DFT (r2SCAN) run on CaAu3Ga2 in C2/m finished: nearest-neighbour bond length d(Au–Ga) = 2.50 Å, nearest-neighbour bond length d(Ca–Au) = 3.14 Å, nearest-neighbour bond length d(Ca–Ga) = 3.18 Å
DFT (r2SCAN) run on ZrWMo in Imma, No. 74 finished: shortest Mo–Mo bond length = 2.68 Å, nearest-neighbour bond length d(W–Mo) = 2.69 Å, nearest-neighbour bond length d(Zr–W) = 3.15 Å
DFT (r2SCAN) run on SrNi₂Al₉ in I4₁/amd, No. 141 finished: nearest-neighbour bond length d(Ni–Al) = 2.53 Å, shortest Al–Al bond length = 2.61 Å, nearest-neighbour bond length d(Sr–Al) = 3.32 Å
r2SCAN+rVV10 run on C₁₂H₁₆ClN₃O₂S in P1̄, No. 2 finished: nearest-neighbour bond length d(C–Cl) = 1.73 Å, nearest-neighbour bond length d(C–S) = 1.74 Å
DFT (r2SCAN) run on Sc₂MnCo₅B₂ in P4/mbm, No. 127 finished: nearest-neighbour bond length d(Co–B) = 2.06 Å, nearest-neighbour bond length d(Mn–Co) = 2.51 Å, nearest-neighbour bond length d(Sc–B) = 2.51 Å
r2SCAN+rVV10 run on Pb2Ti3O8 in C2/m finished: nearest-neighbour bond length d(Ti–O) = 1.92 Å, nearest-neighbour bond length d(Pb–O) = 2.30 Å
r2SCAN+rVV10 run on KCrAs₂OSe₆ in C2, No. 5 finished: nearest-neighbour bond length d(As–O) = 1.81 Å, nearest-neighbour bond length d(As–Se) = 2.29 Å, nearest-neighbour bond length d(Cr–Se) = 2.52 Å, nearest-neighbour bond length d(K–Se) = 3.40 Å
r2SCAN+rVV10 run on Cs₂RuCl₄F₂ in I4/mmm, No. 139 finished: nearest-neighbour bond length d(Ru–F) = 1.89 Å, nearest-neighbour bond length d(Ru–Cl) = 2.35 Å, nearest-neighbour bond length d(Cs–Cl) = 3.52 Å
DFT (r2SCAN) run on Ca₂Pd₃Sn₄ in Cmce, No. 64 finished: nearest-neighbour bond length d(Pd–Sn) = 2.71 Å, nearest-neighbour bond length d(Ca–Pd) = 3.19 Å
r2SCAN+rVV10 run on Ba₂Au₃ZnBi₄ in P4̄m2, No. 115 finished: nearest-neighbour bond length d(Au–Bi) = 2.77 Å, nearest-neighbour bond length d(Zn–Bi) = 2.87 Å, nearest-neighbour bond length d(Ba–Au) = 3.67 Å
DFT (r2SCAN) run on TaNb₁₂Pd₃ in Pmmm, No. 47 finished: shortest Nb–Nb bond length = 2.51 Å, nearest-neighbour bond length d(Nb–Pd) = 2.88 Å, nearest-neighbour bond length d(Ta–Nb) = 2.91 Å
DFT (r2SCAN) run on HfTa₂B₆ in P6/mmm, No. 191 finished: shortest B–B bond length = 1.78 Å, nearest-neighbour bond length d(Ta–B) = 2.45 Å, nearest-neighbour bond length d(Hf–B) = 2.46 Å